Task: estimate the DFT (PBEsol) result for interstitial Fe in Zr5CN4 (R-3m).
Answer: binding energy of one added Fe atom -5.03 eV, volume that one added Fe atom takes up 14.8 Å³ and change of the cell's net moment with one Fe atom added 0.00 μB